Computed values

compound & space group & system & method & remark & transition level above valence band (+1/0) [eV] & transition level below conduction band (+1/0) [eV] \\
\hline
monoclinic ZrO$_2$ & #14 & vacancy–Ta complex (V$_{\mathrm{Zr}}$–Ta$_{\mathrm{Zr}}$) & HSE06 & the host may rearrange around Ta_Zr–v_Zr(+1); the host may rearrange around Ta_Zr–v_Zr(0) & 1.72 & 3.49 \\